Simulation summary

compound	space group	system	method	remark	formation energy with the Fermi level at midgap [eV]
SrSnSi3O9	P-6c2	interstitial H, in the growth that favours it most	r²SCAN with HSE06 band edges	-	0.82
BaSrZn2O2Se2	P3m1	Li on Zn's site, site 1c at 2/3 1/3 0.77, in the growth that favours it most	r²SCAN with HSE06 band edges	further charges may be stable	0.24
bismuth telluride	No. 12	substitutional Sn on the Bi site (SnBi), 4i site at (0.23, 0, 0.69), under the growth conditions most favorable for the defect	r²SCAN+rVV10 with HSE06 band edges	-	1.11
monoclinic zirconia	No. 14	substitutional Sm on the Zr site (SmZr), under the most favorable growth conditions for the defect	r²SCAN with HSE06 band edges	-	0.40
Al1 Cu2 Ga1 Se4	No. 121	substitutional Mg on the Ga site (MgGa), under the most favorable growth conditions for the defect	r²SCAN with HSE06 band edges	further charges may be stable	0.00
rock-salt barium oxide	-	substitutional Sr on the Ba site (SrBa), under the most favorable growth conditions for the defect	r²SCAN with HSE06 band edges	-	0.02
KLaTe2	R-3m	K vacancy, in the growth that favours it most	r²SCAN+rVV10 with HSE06 band edges	further charges may be stable	0.73
ordered Ba0.75Sr0.25O	No. 65	O vacancy (VO), 4i site at (0, 0.26, 0), under the growth conditions most favorable for the defect	r²SCAN with HSE06 band edges	further charges may be stable	-1.49
Cd1 Cu2 Ge1 Se2 Te2	No. 42	Se-on-Te antisite defect (SeTe), under the most favorable growth conditions for the defect	r²SCAN+rVV10 with HSE06 band edges	-	-0.03
ordered Cd0.5Zn0.5Te	No. 160	Cd-on-Zn antisite defect (CdZn), under the most favorable growth conditions for the defect	r²SCAN+rVV10 with HSE06 band edges	-	-0.09
Dy2 O1 S2	No. 62	substitutional F on the O site (FO), under the most favorable growth conditions for the defect	r²SCAN with HSE06 band edges	further charges may be stable	-0.83
Al2 In1 P3	No. 9	substitutional O on the P site (OP), Wyckoff position 4a at (0.14, 0.09, 0.39), chemical potentials most favourable to the defect	r²SCAN with HSE06 band edges	further charges may be stable	2.39
Au1 Ba1 La1 S2 Se1	No. 63	Au vacancy (VAu), under the most favorable growth conditions for the defect	r²SCAN+rVV10 with HSE06 band edges	further charges may be stable	0.01
Al1 Cu2 In1 S4	No. 82	S vacancy (VS), under the most favorable growth conditions for the defect	r²SCAN with HSE06 band edges	-	1.65
C14H6K2O18Tb2	P-1	C vacancy, site 2i at 0.47 0.66 0.96, in equilibrium with the phases into which the crystal would decompose	r²SCAN+rVV10 with HSE06 band edges	further charges may be stable	1.54
cadmium germanium nitride	No. 33	substitutional C on the N site (CN), lattice site 4a (0.11 0.16 0.42), host decomposition products as atomic reservoirs	r²SCAN with HSE06 band edges	-	3.06
barium samarium platinum oxide (BaSm2PtO5)	P4/mbm, no. 127	magnesium at the samarium position, in the growth that favours it most	r²SCAN with HSE06 band edges	further charges may be stable	0.42
ordered ZnTe0.5Se0.5	No. 160	interstitial H (H(i)), under the most favorable growth conditions for the defect	r²SCAN+rVV10 with HSE06 band edges	-	2.20
orthorhombic lanthanum gallate	No. 62	substitutional Si on the Ga site (SiGa), under the most favorable growth conditions for the defect	r²SCAN with HSE06 band edges	further charges may be stable	0.46
wurtzite CdSe	P63mc	Cd vacancy, in the growth that favours it most	r²SCAN+rVV10 with HSE06 band edges	further charges may be stable	1.80
Cu2 In2 S5 Zn1	No. 8	Zn-on-Cu antisite defect (ZnCu), Wyckoff position 2a at (0, 0, 0), chemical potentials most favourable to the defect	r²SCAN with HSE06 band edges	-	-0.04
ordered CdSe0.75S0.25	No. 31	substitutional N on the S site (NS), under the most favorable growth conditions for the defect	r²SCAN+rVV10 with HSE06 band edges	further charges may be stable	2.86
N2 Sr1 Ti1	No. 129	substitutional Eu on the Sr site (EuSr), under the most favorable growth conditions for the defect	r²SCAN with HSE06 band edges	-	-0.21
indium monoxide	No. 139	substitutional Cl on the O site (ClO), under the most favorable growth conditions for the defect	r²SCAN with HSE06 band edges	-	1.09